CsRh2F7 in C2/c
functional: DFT (r2SCAN)
formation energy: -2.08 eV/atom

Pb2Si3 in C2/m
functional: PET-OMat-S (machine-learned potential)
formation energy: 0.34 eV/atom

ZrP2 in P4/nmm
functional: DFT (r2SCAN)
formation energy: -1.05 eV/atom

SrCaMgBr6 in P-31c
functional: r2SCAN+rVV10
formation energy: -2.11 eV/atom